Simulation summary

According to PBEsol, C1 Mo2 (Pnma, #62) (remark: doubtful) has an extinction coefficient at 589 nm of 2.994 and an extinction coefficient at 193 nm of 2.290.